compound, space group, method, result
Ba2PtBi2 intermetallic, C2/m, r²SCAN+rVV10, NN Pt–Bi separation 2.76 Å; NN Ba–Bi separation 3.46 Å
NdPtIn intermetallic, P-62m, r²SCAN, NN Pt–In separation 2.80 Å; NN Nd–Pt separation 3.08 Å